Calculated properties

## junction between AlGaAs (Al fraction 0.6875) and Ge grown on Ge(110)
HSE06+SOC results
valence-band offset (Al0.6875Ga0.3125As minus Ge): -1.043 eV
calculated bandgap of Al0.6875Ga0.3125As: 1.948 eV
calculated bandgap of Ge: 0.716 eV

## GaAs/GaP0.6875Sb0.3125 on GaAs(001)
HSE06+SOC results
valence-band offset (GaAs minus GaP0.6875Sb0.3125): -0.169 eV
calculated bandgap of GaAs: 1.304 eV
calculated bandgap of GaP0.6875Sb0.3125: 1.456 eV

## Al0.0625Ga0.9375N/In0.25Al0.75N on GaN(0001)
HSE06+SOC results
remark: this method failed a lab check: barrier for holes
valence-band offset (Al0.0625Ga0.9375N minus In0.25Al0.75N): 0.189 eV

## PbZrO3/SrSnO3 on SrSnO3(001)
a dielectric-dependent hybrid+SOC results
valence-band offset (PbZrO3 minus SrSnO3): 1.434 eV
calculated bandgap of PbZrO3: 3.392 eV
calculated bandgap of SrSnO3: 4.281 eV

## Zn0.625Mg0.375S/GaAs0.5625P0.4375 on ZnS0.4375Se0.5625(110)
HSE06+SOC results
valence-band offset (Zn0.625Mg0.375S minus GaAs0.5625P0.4375): -1.792 eV
calculated bandgap of Zn0.625Mg0.375S: 3.590 eV
calculated bandgap of GaAs0.5625P0.4375: 1.927 eV

## KTa0.25Nb0.75O3/LaGaO3 on K0.5Ag0.5NbO3(001)
a dielectric-dependent hybrid+SOC results
valence-band offset (KTa0.25Nb0.75O3 minus LaGaO3): 0.094 eV
calculated bandgap of KTa0.25Nb0.75O3: 3.055 eV
calculated bandgap of LaGaO3: 5.556 eV

## junction between Ge and In0.0625Ga0.9375As0.6875P0.3125 grown on Ge(110)
HSE06+SOC results
valence-band offset (Ge minus In0.0625Ga0.9375As0.6875P0.3125): 0.677 eV
calculated bandgap of Ge: 0.716 eV
calculated bandgap of In0.0625Ga0.9375As0.6875P0.3125: 1.454 eV

## junction between Al0.5Ga0.5P0.5625Sb0.4375 and Ge grown on Cd0.625Mg0.375S(110)
HSE06+SOC results
valence-band offset (Al0.5Ga0.5P0.5625Sb0.4375 minus Ge): -0.712 eV
calculated bandgap of Al0.5Ga0.5P0.5625Sb0.4375: 1.47 eV
calculated bandgap of Ge: 0.239 eV

## junction between Ba0.5Pb0.5TiO3 and BaTiO3 grown on BaTiO3(001)
a dielectric-dependent hybrid+SOC results
valence-band offset (Ba0.5Pb0.5TiO3 minus BaTiO3): 0.615 eV
calculated bandgap of Ba0.5Pb0.5TiO3: 2.590 eV
calculated bandgap of BaTiO3: 3.187 eV

## junction between HgCdS (Hg fraction 0.4375) and GaAs0.125P0.3125Sb0.5625 grown on Hg0.4375Cd0.5625S(110)
HSE06+SOC results
valence-band offset (Hg0.4375Cd0.5625S minus GaAs0.125P0.3125Sb0.5625): -1.28 eV
calculated bandgap of Hg0.4375Cd0.5625S: 1.27 eV
calculated bandgap of GaAs0.125P0.3125Sb0.5625: 0.883 eV

## junction between SrHf0.5Ge0.5O3 and PbHfO3 grown on NdScO3(001)
a dielectric-dependent hybrid+SOC results
valence-band offset (SrHf0.5Ge0.5O3 minus PbHfO3): -1.05 eV
calculated bandgap of SrHf0.5Ge0.5O3: 6.81 eV
calculated bandgap of PbHfO3: 3.10 eV

## junction between Ge and In0.3125Al0.6875As0.5625P0.4375 grown on Ge(110)
HSE06+SOC results
valence-band offset (Ge minus In0.3125Al0.6875As0.5625P0.4375): 1.076 eV
calculated bandgap of Ge: 0.716 eV
calculated bandgap of In0.3125Al0.6875As0.5625P0.4375: 1.864 eV

## LaScO3/BaHf0.75Ge0.25O3 on BaHf0.75Ge0.25O3(001)
a dielectric-dependent hybrid+SOC results
valence-band offset (LaScO3 minus BaHf0.75Ge0.25O3): 0.308 eV
calculated bandgap of LaScO3: 6.085 eV
calculated bandgap of BaHf0.75Ge0.25O3: 5.848 eV

## junction between Ba0.5Sr0.5Hf0.75Ti0.25O3 and KNbO3 grown on Ba0.5Sr0.5Hf0.75Ti0.25O3(001)
a dielectric-dependent hybrid+SOC results
valence-band offset (Ba0.5Sr0.5Hf0.75Ti0.25O3 minus KNbO3): -0.532 eV
calculated bandgap of Ba0.5Sr0.5Hf0.75Ti0.25O3: 4.596 eV
calculated bandgap of KNbO3: 2.717 eV

## In0.125Ga0.875N/In0.25Ga0.75N on In0.125Ga0.875N(0001)
HSE06+SOC results
remark: this method failed a lab check: barrier for holes
valence-band offset (In0.125Ga0.875N minus In0.25Ga0.75N): -0.111 eV

## junction between β-(Al0.375Ga0.625)2O3 and β-Al0.5In0.25Ga1.25O3 grown on β-Al0.5In0.25Ga1.25O3(010)
a dielectric-dependent hybrid+SOC results
remark: this method failed a lab check: barrier for holes
valence-band offset (β-(Al0.375Ga0.625)2O3 minus β-Al0.5In0.25Ga1.25O3): -0.071 eV